First-principles data

| Formula | Symmetry | Theory | Result |
|---|---|---|---|
| CoPd3 | C2/m | PBEsol | volume of the conventional unit cell (Z = 2) 109.5 Å³; volume per atom 13.68 Å³ |
| Cd2S4Si | Fd-3m | r²SCAN+rVV10 | volume of the conventional unit cell 1142 Å³; number of atoms in the cell 56; volume per atom 20.39 Å³ |
| Hf5Co4Pd | P4/mmm | r2SCAN | volume of the conventional unit cell (10 atoms) 163.7 Å³ |
| Rh2B | Fm-3m | PBEsol | volume of the conventional unit cell 141.4 Å³; number of atoms in the cell 12; volume per atom 11.78 Å³ |